MnBa2Se3 (Pnma), T = 600 K by r2SCAN+rVV10 -> a-axis lattice thermal conductivity of a single 100 nm grain 0.73 W/m·K, phonon thermal conductivity in the b direction inside one 100 nm grain 1.2 W/m·K, lattice contribution to the thermal conductivity along c within one grain of size 100 nm 0.65 W/m·K
Al2Se4O11 (Pc), T = 600 K by r2SCAN -> a-axis lattice thermal conductivity of a single 100 nm grain 1.8 W/m·K, phonon thermal conductivity in the b direction inside one 100 nm grain 1.6 W/m·K, lattice contribution to the thermal conductivity along c within one grain of size 100 nm 1.8 W/m·K
langasite-type ZrGa5La3O14, T = 300 K by r2SCAN -> a-axis lattice thermal conductivity of a single 100 nm grain 1.2 W/m·K, phonon thermal conductivity in the b direction inside one 100 nm grain 1.2 W/m·K, lattice contribution to the thermal conductivity along c within one grain of size 100 nm 1.6 W/m·K
KPt2Se3 (R-3m), at 600 K by r2SCAN+rVV10 -> a-axis lattice thermal conductivity of a single 100 nm grain 1.6 W/m·K, phonon thermal conductivity in the b direction inside one 100 nm grain 1.6 W/m·K, lattice contribution to the thermal conductivity along c within one grain of size 100 nm 0.38 W/m·K